First-principles data

PET-OMat-S (machine-learned potential) run on FeTe (No. 225) (remark: not the ground state) finished: cell volume (Z = 4) = 160.9 Å³
GAM run on Sc6N3SO2 (C2/m) finished: cell volume (24 atoms) = 304.3 Å³, volume per atom = 12.68 Å³
r2SCAN+U run on GeVO3 (R-3) finished: cell volume (hexagonal axes, 30 atoms) = 303.9 Å³
r2SCAN+rVV10 run on Rb6Mg5Br2Cl14 (No. 107) finished: cell volume = 1413 Å³, number of atoms in the cell = 54
MACE-MPA-0 (machine-learned potential) run on RbKPb2Cl6 (P4/mmm) finished: cell volume = 373.0 Å³, number of atoms in the cell = 10
r²SCAN run on KCNSe (P21/c) finished: cell volume = 394.5 Å³, number of atoms in the cell = 16
PBEsol run on Co2P (No. 225) finished: cell volume (Z = 4) = 132.3 Å³, volume per atom = 11.02 Å³
HSE06 run on CsKSiH6 (F-43m) finished: cell volume = 562.5 Å³, number of atoms in the cell = 36
PBEsol run on CaAlGa3O7 (No. 1) finished: cell volume = 317.8 Å³, number of formula units Z = 2
PET-MAD-S 1.6 (machine-learned potential) run on RbKAl2F8 (No. 65) finished: cell volume = 320.5 Å³, number of formula units Z = 2
r²SCAN run on CaSn(BO3)2 (No. 176) finished: cell volume (Z = 2) = 222.8 Å³
PBEsol run on Zr5NbBC4 (No. 12) finished: cell volume = 302.3 Å³, number of atoms in the cell = 22, volume per atom = 13.74 Å³